Calculated properties

r²SCAN predicts that La$_{2}$Ru$_{2}$Al in #64 has a unit-cell volume (20 atoms) of 443.2 Å³ and a volume per atom of 22.16 Å³.
HSE predicts that Ba$_{5}$Sb$_{2}$OS in #123 has a unit-cell volume of 327.9 Å³, a number of formula units Z of 1 and a volume per atom of 36.43 Å³.
r2SCAN-L predicts that Pd$_{2}$Te in #194 has a unit cell volume of 119.4 Å³, a number of atoms in the cell of 6 and a volume per atom of 19.90 Å³.
r2SCAN+rVV10 predicts that Sr$_{2}$AcPaP$_{4}$ in #10 has a unit cell volume of 223.0 Å³ and a number of atoms in the cell of 8.